Calculated properties

| crystal | space group | theory | result |
|---|---|---|---|
| Hg2SiSeS3 | P1 | PBEsol | polycrystalline shear modulus in the Voigt-Reuss-Hill approximation 19.31 GPa; isotropic Young's modulus in the Voigt–Reuss–Hill (VRH) scheme 49.10 GPa; ω_max(Γ) of the simulation cell 499.1 cm-1; mixing enthalpy with respect to I-4 Hg2SiS4 and I-4 Hg2SiSe4 1.506 meV/atom; ν_H 0.272; longitudinal sound speed in the polycrystalline material 3.159 km/s |
| BaSrSe2O8 | No. 148 | MACE-MPA-0+D3(BJ) (machine-learned potential) | polycrystalline shear modulus in the Voigt-Reuss-Hill approximation 19.49 GPa; isotropic Young's modulus in the Voigt–Reuss–Hill (VRH) scheme 51.30 GPa; stiffness matrix element C11 72.87 GPa; stiffness matrix element C12 37.90 GPa; stiffness matrix element C13 36.02 GPa; stiffness matrix element C33 56.56 GPa |